Simulation summary

Compound & Space group & Method & Remark & Result \\
\hline
ZrCrO$_4$ & No. 1 & HSE06 hybrid DFT & - & theoretical smallest direct gap 2.47 eV \\
melt-quenched amorphous AsTeSe (atomic ratio As:Te:Se = 38:26:36) & - & r2SCAN+rVV10 & a learned potential made the glass & isochoric specific heat capacity from harmonic phonons at 100 K 0.204 J/(g K); isochoric specific heat capacity from harmonic phonons at 150 K 0.237 J/(g K); isochoric specific heat capacity from harmonic phonons at 200 K 0.253 J/(g K); isochoric specific heat capacity from harmonic phonons at 250 K 0.261 J/(g K); isochoric specific heat capacity from harmonic phonons at 300 K 0.265 J/(g K); isochoric specific heat capacity from harmonic phonons at 400 K 0.270 J/(g K) \\